Simulation summary

compound  space group  theory  net spin moment [μB per atom]
CeIn₂Pt  Cmcm, no. 63  DFT-PBEsol  0.1